Within r2SCAN+rVV10, trigonal Nb2CSeS (P3m1) is found to have an elastic shear modulus of 47.9 GPa, a tensile modulus of 118 GPa, a lateral contraction ratio ν of 0.23, a mass density of 6.14 g/cc, a modulus of hydrostatic compression of 57.8 GPa and an A^U of 5.2.

Within r²SCAN, orthorhombic TbNiGe2 (Cmcm) is found to have an elastic shear modulus of 47.1 GPa, a tensile modulus of 124 GPa, a lateral contraction ratio ν of 0.31, a mass density of 8.56 g/cc, a modulus of hydrostatic compression of 110 GPa and an A^U of 0.43.

trigonal Sr2LaSe3 (P-3m1) was studied in r2SCAN+rVV10, where its elastic shear modulus equals 33.6 GPa, its tensile modulus equals 83.9 GPa, its lateral contraction ratio ν equals 0.25, its mass density equals 5.19 g/cc, its modulus of hydrostatic compression equals 55.4 GPa and its A^U equals 1.3.

orthorhombic Pr2Zn5Pb (Cmcm) was studied in r²SCAN, where its elastic shear modulus equals 46.1 GPa, its tensile modulus equals 114 GPa, its lateral contraction ratio ν equals 0.24, its mass density equals 7.97 g/cc, its modulus of hydrostatic compression equals 72.4 GPa and its A^U equals 0.24.

orthorhombic HgCdAsBr (Pmma) was studied in r2SCAN+rVV10, where its elastic shear modulus equals 9 GPa and its tensile modulus equals 25 GPa.

Within r2SCAN+rVV10, tetragonal ordered Hg0.2Zn0.8S (I-4) is found to have an elastic shear modulus of 30 GPa and a tensile modulus of 79 GPa.

Ca2HgZnSe4 (I-42m) was studied in r²SCAN, where its elastic shear modulus equals 7 GPa and its tensile modulus equals 19 GPa.

Within r²SCAN, Hf3MnCo8 (R3m) is found to have an elastic shear modulus of 63 GPa.

Pr3GeCl3 (I4132) was studied in r2SCAN+rVV10, where its elastic shear modulus equals 21 GPa and its tensile modulus equals 54 GPa.

Within r2SCAN+rVV10, MnGeF8 (C2/m) is found to have an elastic shear modulus of 27 GPa and a tensile modulus of 66 GPa.

tetragonal Mg8CuZn4 (I4/m) was studied in r²SCAN, where its elastic shear modulus equals 20.8 GPa, its tensile modulus equals 54.6 GPa, its lateral contraction ratio ν equals 0.32, its mass density equals 3.55 g/cc, its modulus of hydrostatic compression equals 49.2 GPa and its A^U equals 1.4.

rhombohedral RbSc4Zr3N8 (R-3m) was studied in r²SCAN, where its elastic shear modulus equals 117 GPa and its tensile modulus equals 288 GPa.

Within r2SCAN+U, monoclinic ZrVO4 (C2/m) is found to have an elastic shear modulus of 48.6 GPa, a tensile modulus of 131 GPa, a lateral contraction ratio ν of 0.35, a mass density of 4.34 g/cc, a modulus of hydrostatic compression of 138 GPa and an A^U of 1.8.

hexagonal LiTl3Mo2O8 (P63mc) was studied in r²SCAN, where its elastic shear modulus equals 9.3 GPa, its tensile modulus equals 25.6 GPa, its lateral contraction ratio ν equals 0.38, its mass density equals 6.33 g/cc, its modulus of hydrostatic compression equals 34.9 GPa and its A^U equals 1.8.

tetragonal La8BiSb5 (I-4) was studied in r2SCAN+rVV10, where its elastic shear modulus equals 29.2 GPa, its tensile modulus equals 74.0 GPa, its lateral contraction ratio ν equals 0.27, its mass density equals 7.01 g/cc, its modulus of hydrostatic compression equals 53.4 GPa and its A^U equals 0.30.

Within r²SCAN, tetragonal Li2CdSiO4 (I-42m) is found to have an elastic shear modulus of 44 GPa and a tensile modulus of 113 GPa.